DFT results

Task: estimate the MACE-MPA-0 (machine-learned potential) result for NbWCo6 (P-6m2).
Answer: cell volume 95.32 Å³ and number of formula units Z 1

Task: estimate the r2SCAN result for BeCl2HK (Pnma).
Answer: cell volume V (20 atoms) 464.2 Å³

Q: What does r2SCAN give for SnTaW2 (Ama2)?
A: The cell volume V (Z = 4) is 276.0 Å³.

Q: What does optB88-vdW give for ordered MoS1.5Se0.5 (P3m1)?
A: The conventional cell volume is 113.6 Å³ and the number of atoms in the cell is 6.

Task: estimate the PBEsol result for CSiTi2 (P6_3/mmc).
Answer: volume of the conventional unit cell 100.7 Å³ and number of atoms in the cell 8

Task: estimate the PBEsol result for ordered In0.4Al0.6As0.6Sb0.4 (I-4m2).
Answer: conventional cell volume 547.2 Å³ and number of atoms in the cell 20

Task: estimate the PET-OMat-S (machine-learned potential) result for MnTe (P6_3/mmc) (remark: not the ground state).
Answer: unit cell volume (8 atoms) 189.5 Å³

Q: What does r2SCAN give for As2FeNiZr4 (Pm)?
A: The volume of the conventional unit cell is 141.6 Å³ and the number of formula units Z is 1.

Task: estimate the PET-MAD-S 1.6 (machine-learned potential) result for BaY3 (P4/mmm).
Answer: cell volume (Z = 1) 151.3 Å³

Task: estimate the PET-OMAD-S (machine-learned potential) result for ordered Mg0.25Cd0.5Zn0.25S0.25Se0.75 (Pm).
Answer: cell volume V 201.9 Å³ and number of atoms in the cell 8

Q: What does LDA+U give for Ba2O9SrTi3 (Cmm2) (remark: doubtful: this method may have relaxed the cell to another structure than the given one)?
A: The unit cell volume is 365.2 Å³ and the number of atoms in the cell is 30.

Task: estimate the r2SCAN+D4 result for InS (R3m).
Answer: unit-cell volume (hexagonal axes) 319.4 Å³, number of formula units Z 6 and volume per atom 26.62 Å³

Q: What does r2SCAN give for C2MgY2 (P-6m2)?
A: The unit cell volume (Z = 1) is 91.78 Å³ and the volume per atom is 18.36 Å³.

Q: What does r2SCAN give for BSc3Sn4 (P-31m)?
A: The unit-cell volume (16 atoms) is 366.1 Å³.

Q: What does PBE+D3(BJ) give for MoSeTe (R3m)?
A: The unit cell volume (hexagonal axes) is 194.7 Å³, the number of formula units Z is 3 and the volume per atom is 21.64 Å³.

Q: What does r2SCAN give for SeZn (I4/m)?
A: The cell volume (Z = 8) is 432.1 Å³ and the volume per atom is 27.01 Å³.

Q: What does PBEsol give for NSc3Si (P4/mbm)?
A: The volume of the conventional unit cell is 158.8 Å³, the number of formula units Z is 2 and the volume per atom is 15.88 Å³.

Q: What does r2SCAN give for Heusler MgNi2Sb?
A: The unit-cell volume is 228.2 Å³ and the number of atoms in the cell is 16.

Task: estimate the LDA result for BN (Fmm2).
Answer: cell volume (8 atoms) 70.28 Å³

Task: estimate the r2SCAN+rVV10 result for monoclinic Bi2Pd.
Answer: cell volume (12 atoms) 302.3 Å³

Task: estimate the r2SCAN result for Cd2Na3O6Sb (C2/c).
Answer: unit cell volume (Z = 4) 602.9 Å³

Task: estimate the PET-MAD-S 1.6 (machine-learned potential) result for ordered In0.5Ga0.5As (Cm).
Answer: volume of the conventional unit cell (24 atoms) 612.6 Å³

Q: What does r2SCAN+D3(BJ) give for Ga3N2P (Imm2)?
A: The volume of the conventional unit cell is 165.2 Å³, the number of formula units Z is 2 and the volume per atom is 13.76 Å³.

Q: What does vdW-DF3-opt2 give for CdCl3Na (R-3m)?
A: The volume of the conventional unit cell (hexagonal axes) is 798.3 Å³ and the number of formula units Z is 6.

Q: What does PBE give for Al2O6PbSr (P4/mmm)?
A: The unit cell volume is 112.5 Å³, the number of atoms in the cell is 10 and the volume per atom is 11.25 Å³.

Task: estimate the MACE-MPA-0 (machine-learned potential) result for BiNa2O6Sb (R3).
Answer: conventional cell volume (hexagonal axes) 424.7 Å³, number of atoms in the cell 30 and volume per atom 14.16 Å³

Q: What does HSE06 give for Sc3Sn2N4 (R-3m)?
A: The unit-cell volume (hexagonal axes, 27 atoms) is 457.7 Å³ and the volume per atom is 16.95 Å³.

Q: What does PET-OMAD-S+D3(BJ) (machine-learned potential) give for chalcostibite-type CuSbSe2?
A: The cell volume V is 349.8 Å³ and the number of formula units Z is 4.

Task: estimate the BEEF-vdW result for BiLi2Te4Y (P2/m).
Answer: unit cell volume 239.4 Å³ and number of atoms in the cell 8

Q: What does r2SCAN+rVV10 give for BrCsF2Tl2 (P2_1/m)?
A: The conventional cell volume is 347.5 Å³ and the number of atoms in the cell is 12.

Task: estimate the PBE result for Hf2O8SnTi (P3m1).
Answer: unit cell volume (12 atoms) 341.3 Å³

Task: estimate the r2SCAN result for BeSe2Zn (Cm).
Answer: unit cell volume 317.3 Å³, number of formula units Z 4 and volume per atom 19.83 Å³